{"formula": "TiBi", "sg": "P4/nmm", "xc": "PBE", "computed VBM–CBM gap [eV]": 0.00}